orthorhombic Sr5As4 (space group Cmce), temperature: 300 by self-consistent phonons (a learned potential corrected by r²SCAN+rVV10, on DFT's structure as the potential relaxed it when warm) → minimum static SCPH frequency in the supercell at 300 K with a machine-learned potential corrected to r2SCAN 16 cm⁻¹, lowest static phonon frequency among unit-cell-doubling modes at 300 K from SCPH using an r²SCAN-corrected interatomic potential 16 cm⁻¹, lowest static optical phonon frequency at Γ (SCPH, r²SCAN-corrected potential, 300 K) 48 cm⁻¹, lowest optical ω_static(Γ), if polar (SCPH, 300 K, r2SCAN-corrected MLP) 48 cm⁻¹, anharmonicity measure σ at 300 K from SCPH with an r2SCAN+rVV10-corrected potential 0.21, volume at 300 K from SCPH with an r2SCAN-corrected machine-learned potential 29.95 A^3/atom